DFT results

## Zr2Cr6Fe11 (space group R-3m)
DFT (PBE) results
unit cell volume (hexagonal axes): 716.5 Å³
number of atoms in the cell: 57

## Hf3ZrO8 (space group Amm2)
DFT (PBEsol) results
volume of the unit cell: 260.5 Å³
number of formula units Z: 2

## KCdI3 (space group Pm-3m)
PET-OMAD-S (machine-learned potential) results
unit cell volume (Z = 1): 201.3 Å³

## YSc2Pd3 (space group P4/mmm)
r2SCAN+D3(BJ) results
conventional cell volume: 112.0 Å³
number of atoms in the cell: 6

## BaCaC2O6 (space group R-3m)
MACE-MPA-0 (machine-learned potential) results
unit cell volume (hexagonal axes, 30 atoms): 440.0 Å³

## LaBiAl2O6 (space group R32)
DFT (PBEsol) results
unit cell volume (hexagonal axes): 325.1 Å³
number of atoms in the cell: 30

## HfCoNiSi2 (space group Cccm)
MACE-MPA-0 (machine-learned potential) results
volume of the unit cell: 271.5 Å³
number of atoms in the cell: 20

## Cs2AuCdO (space group P21/m)
DFT (PBEsol) results
conventional cell volume (10 atoms): 302.2 Å³

## baryte (BaSO4)
HSEsol results
unit cell volume: 338.6 Å³
number of formula units Z: 4

## LaPt (space group Cmcm)
DFT (PBEsol) results
volume of the unit cell (Z = 4): 194.7 Å³

## FeAs2S4 (space group Pnma)
DFT (r2SCAN) results
cell volume V (Z = 4): 585.8 Å³

## BeMnAsCl (space group Cm)
rev-vdW-DF2 results
unit cell volume: 143.2 Å³
number of atoms in the cell: 8
volume per atom: 17.90 Å³

## Rb5AgAs2 (space group R-3m)
DFT (PBEsol) results
volume of the conventional unit cell (hexagonal axes): 844.6 Å³
number of atoms in the cell: 24

## CrMnO2F2 (space group Cmmm)
rVV10 results
unit-cell volume: 131.2 Å³
number of formula units Z: 2

## CsPbSnF5 (space group Fmmm)
PET-MAD-S 1.6 (machine-learned potential) results
unit cell volume: 1324 Å³
number of atoms in the cell: 64

## BaSrMgWO6 (space group F-43m)
DFT (r2SCAN) results
volume of the conventional unit cell: 515.2 Å³
number of formula units Z: 4